Cs3KSe4 [Immm] | HSE06 | calculated band-gap energy: 1.73 eV
Y₃AgN [Pnma, #62] | HSE06 | calculated band-gap energy: 0.00 eV
PbMnInCl₅ [C2/c, #15] | HSE06 | calculated band-gap energy: 4.08 eV
Pb₈HfTi₇O₃₂ [Fmm2, #42] | HSE06 | calculated band-gap energy: 2.62 eV